When CaCu2Sn2 (I4/mmm) is calculated with HSEsol+SOC (remark: doubtful: it includes the strain energy of another functional's geometry), the total-energy difference E − E_C2/m is 41.78 meV atom⁻¹.